Computed values

[r²SCAN] Ca3La3(BO3)5 in P63mc: density = 4.50 g/cm³, energy above competing phases = -11 meV/atom, cohesive energy = 6.79 eV/atom
[r2SCAN+rVV10] AuSbTe in P213, cubic: density = 9.33 g/cm³, energy above competing phases = 70 meV/atom, cohesive energy = 3.09 eV/atom, states at Fermi level = 0.50 per eV per atom